[r2SCAN+rVV10] calcium ruthenium phosphide (CaRu4P4) in Cmmm, #65: density = 6.26 g/cm^3, energy relative to competing phases = 87 meV/atom, cohesive energy per atom = 5.56 eV/atom, Fermi-level density of states = 0.48 per eV per atom
[r2SCAN] potassium lithium cobalt hydride (KLiCoH5) in Amm2, #38: density = 2.10 g/cm^3, energy relative to competing phases = 66 meV/atom, cohesive energy per atom = 2.61 eV/atom
[r2SCAN+rVV10] Cs2Li3I5 in C2/m: density = 4.04 g/cm^3, energy relative to competing phases = 0 meV/atom, cohesive energy per atom = 2.91 eV/atom
[r2SCAN] sodium yttrium fluoride (NaYF4) in P3, #143: density = 4.33 g/cm^3, energy relative to competing phases = -36 meV/atom, cohesive energy per atom = 5.46 eV/atom [observed: NaYF4 (β, fluorite structure, Fm-3m): density 3.87 g/cm³ (298 K)]
[r2SCAN] nickel platinum arsenide (NiPtAs) in P-62m, #189: density = 12.58 g/cm^3, cohesive energy per atom = 4.47 eV/atom, Fermi-level density of states = 0.822 per eV per atom
[PBE] lutetium nickel silicide (Lu2NiSi) in Amm2, #38: density = 9.12 g/cm^3, energy relative to competing phases = 26 meV/atom, cohesive energy per atom = 5.07 eV/atom, Fermi-level density of states = 0.82 per eV per atom
[r2SCAN+rVV10] potassium lanthanum fluoride (KLaF4) in I41/amd, #141: density = 4.20 g/cm^3, energy relative to competing phases = 33 meV/atom, cohesive energy per atom = 5.48 eV/atom
[r2SCAN+rVV10] lanthanum aluminum germanide (LaAl2Ge2) in P-3m1, #164: density = 5.04 g/cm^3, energy relative to competing phases = -30 meV/atom, cohesive energy per atom = 4.52 eV/atom, Fermi-level density of states = 0.35 per eV per atom
[PBE] manganese nickel antimonide (MnNi5Sb2) in P4/nmm, #129: density = 8.80 g/cm^3, energy relative to competing phases = 36 meV/atom, cohesive energy per atom = 4.28 eV/atom, Fermi-level density of states = 0.66 per eV per atom
[r2SCAN+rVV10] Ba2Eu2Sb2O in I4/mmm, #139: density = 6.31 g/cm^3, energy relative to competing phases = -68 meV/atom, cohesive energy per atom = 4.42 eV/atom, Fermi-level density of states = 0.10 per eV per atom
[PBEsol] D022 TiAl3 in I4/mmm: density = 3.434 g/cm^3, average nearest-neighbor distance = 2.700 Å, cell length a = 3.818 Å, unit-cell edge length c = 8.547 Å, avg. NN distance at the Ti site (12 neighbors) = 2.810 Å [observed: density 3.35 g/cm³, a = 3.84, c = 8.596 Å (tI8)]
[r2SCAN] rubidium zinc arsenide (Rb3Zn2As3) in Amm2, #38: density = 4.07 g/cm^3, energy relative to competing phases = 208 meV/atom, Fermi-level density of states = 0.11 per eV per atom
[r2SCAN+rVV10] anti-Ruddlesden-Popper Ba4Sb2O in I4/mmm, #139: density = 5.35 g/cm^3, energy relative to competing phases = -62 meV/atom, cohesive energy per atom = 4.29 eV/atom
[r2SCAN] nickel oxide (Ni5O8) in C2/m, #12: density = 5.77 g/cm^3, energy relative to competing phases = 24 meV/atom, cohesive energy per atom = 4.56 eV/atom
[r2SCAN] cerium tungsten iron boride (CeWFeB6) in Imm2, #44: density = 8.38 g/cm^3, energy relative to competing phases = 38 meV/atom, cohesive energy per atom = 6.46 eV/atom, Fermi-level density of states = 0.38 per eV per atom
[r2SCAN+rVV10] sodium lead chloride (Na5Pb2Cl13) in P-1, #2: density = 3.07 g/cm^3, energy relative to competing phases = 61 meV/atom, cohesive energy per atom = 2.94 eV/atom